DFT results

1. tetragonal Ta$_{7}$Mo (P4/mmm), +1% biaxial strain in the (001) plane: EAM (force field) V/N 17.8 Å^3/atom